| formula | space group | theory | linear dichroism in O K-edge XAS [Mb] | BSE depth of the lowest-energy O K-edge XAS peak below the CBM [eV] |
|---|---|---|---|---|
| orthorhombic CePa₂O₇ | Immm | BSE on r²SCAN | 0.61 | -0.5 |